Simulation summary

At the HSE06+SOC level, 1T-ZrTe2 in P-3m1 shows a thermopower S (undoped, T = 300 K) of -16 uV/K, a thermopower S (undoped, T = 600 K) of -29 uV/K and a thermopower S (undoped, T = 900 K) of -35 uV/K.
According to SCAN+rVV10, In₂RhY in Cmcm, no. 63 (remark: doubtful: it includes the strain energy of another functional's geometry) has a formation enthalpy of -0.8 eV/atom.
According to r2SCAN+rVV10, Se₂Si in I4̄2d, no. 122 has an average on-site force constant of Si of 246 N/m and an average on-site force constant of Se of 145 N/m.
At the r2SCAN level, Al₂BaO₄ in Pnma, no. 62 shows a modulus of rigidity of 72 GPa and an E-modulus of 178 GPa.
According to r2SCAN+rVV10, K2LiUSe4 in P2/m has a normalized first moment of the occupied Se 4p projected density of states about the VBM of -1.47 eV.
According to r2SCAN+SOC, BiIn₃Se₆ in P2₁/m, no. 11 has a valence-band spin-splitting energy of 0.00 meV, a linear-in-k valence-band spin-splitting parameter of 0.00 eV Å, a conduction-band spin splitting of 0.00 meV and a spin-splitting coefficient α for conduction electrons of 0.00 eV Å.
According to r2SCAN, Na2HAsO4 in P21 has a H–O nearest-neighbor distance of 1.03 angstrom, an As–O nearest-neighbor distance of 1.66 angstrom and a Na–O nearest-neighbor distance of 2.28 angstrom.
According to r2SCAN, AlB₃CaO₇ in Cmme, no. 67 has a main component Vzz of the EFG tensor at Ca of 3.50 ×10²¹ V/m², a Ca-site field-gradient asymmetry parameter of 0.78, an absolute value of eQV_zz/h at the calcium nucleus of 3.45 MHz, a max. NQR freq. (Ca) of 0.691 MHz, a main component Vzz of the EFG tensor at Al of -3.51 ×10²¹ V/m² and an Al-site field-gradient asymmetry parameter of 0.53.
At the HSE06+SOC level, electrons in defect chalcopyrite HgAl2Se4 in I-4 shows a thermoelectric power at 900 K and a carrier density of 1e+18 cm⁻³ of -439 uV/K, a thermoelectric power at 900 K and a carrier density of 1e+19 cm⁻³ of -248 uV/K and a thermoelectric power at 900 K and a carrier density of 1e+20 cm⁻³ of -106 uV/K.
At the HSE06 level, Na₃O₁₂U₄ in R3̄, no. 148 shows a calculated direct band gap of 2.91 eV.
According to r2SCAN, the (101̄0) surface of BiCs₂F₆ in P3̄m1, no. 164 (16.8 Å film) has a surface formation energy of 0.2 J/m2.
At the r2SCAN level, Ba₆BiSi₂ in Immm, no. 71 shows a formation enthalpy of -0.6 eV/atom.
According to HSE06, K₂MgS₄Sn in I4̄, no. 82 has a calculated direct band gap of 3.58 eV.
At the r2SCAN level, HfGe2 in Cmcm shows a N(EF) including spin-orbit coupling of 0.25 per eV per atom.
At the Meep, on r2SCAN+U with the gap of HSE06 level, Mg₁₁O₂₆V₆ in P1̄, no. 2 shows a wire-grid polarisation extinction ratio for 193 nm light of 26.6 dB and a wire-grid polarizer transmittance at 193 nm of 32 %.
According to r2SCAN, AuLaPdSn in P3̄m1, no. 164 has an unscreened Drude ħω_p of 4.39 eV, a smallest principal value of unscreened ħω_p of 3.14 eV, a lowest plasmon excitation energy of 12.18 eV, an opaque-surface solar absorptance α_sol of 44 %, a daylight transmittance of a 10 nm film of 36 % and an energy width ΔE of the hyperbolic window of 0.00 eV.